Computed values

crystal & space group & method & refractive index at 589 nm (at 19° from a) & refractive index at 589 nm (along b) & refractive index at 589 nm (at 31° from c) \\
\hline
FrMoBr6 & C2/c & r2SCAN+U+rVV10 shifted to the HSE06 gap & 1.44 & 1.51 & 2.20 \\